First-principles data

| Crystal | Symmetry | System | Functional | Remark | Result |
|---|---|---|---|---|---|
| Ge3Si | P21/m | +1% biaxial strain in the (001) plane | MS2 | - | computed VBM–CBM gap 0.4 eV |
| cubic Ag3O4P | - | biaxially strained by +1.5% in the (001) plane | MACE-MPA-0+D3(BJ) (machine-learned potential) | - | strain-induced change in total energy 1.638 meV per atom; ⟨σ∥⟩ (tension positive) 1.268 GPa |
| Fe–Y–B metallic glass (67 at.% Fe, 18 at.% Y and 15 at.% B) | - | - | r²SCAN | a learned potential made the glass | dens. 6.357 g/cm³; energy of formation from the elements 0.060 eV/atom |
| CaNiZnSi2 | I-4m2 | (001) surface, ending in half a plane of Ca over Si | r²SCAN | - | WF 2.9 eV |
| AsCaCu | P6_3/mmc | - | r²SCAN | - | lowest optical phonon frequency at Γ (imaginary shown as negative) 82.33 cm^-1 |
| CaSn2 | P-3m1 | +3% axial strain in the [11-20] direction | HISS | - | strain-induced change in total energy 4.053 meV per atom; axial stress under uniaxial loading (tensile positive) 1.374 GPa |
| C10H8N4S | P3_221 | - | HSE | - | computed VBM–CBM gap 4.8 eV |
| Cu3La3Sb4 | I-43d | - | AMSET without the carriers' screening of phonons (r2SCAN's bands fitted to HSE06's, with spin-orbit coupling) | - | AMSET-calculated electron mobility μe at room temperature 587 cm² V⁻¹ s⁻¹; maximum n-type power factor at room temperature (AMSET) 26.4 μW/(cm K²); Seebeck coefficient calculated with AMSET at room temperature and an electron concentration of 10¹⁹ cm⁻³ -193 μV K⁻¹; ZT at optimal n-type doping (T = 300 K, assumed κL) 0.52; electron mobility μe at room temperature along the second-highest-mobility axis (AMSET) 587 cm² V⁻¹ s⁻¹; intrinsic electron–polar-phonon scattering rate at room temperature 11.6 per ps |
| Cu2ZnSnS4 | Pmn21 | Fe on Sn's site | r2SCAN with HSE06 band edges | - | (0/−1) acceptor level above the valence band 0.10 eV; (0/−1) acceptor level below the conduction band 1.12 eV |
| Fe–Ta–Y–B metallic glass (56 at.% Fe, 16 at.% Ta, 13 at.% Y and 15 at.% B) | - | - | r²SCAN | a learned potential made the glass | dens. 8.554 g/cm³; energy of formation from the elements 0.062 eV/atom |
| S3ScSr2 | P-3m1 | - | r²SCAN | - | interband imaginary permittivity ε″ at 3 eV 0.54; interband imaginary permittivity ε″ at 5 eV 5.4 |
| Ni4PdPt | Pmmm | - | HSE | - | computed VBM–CBM gap 0.0 eV |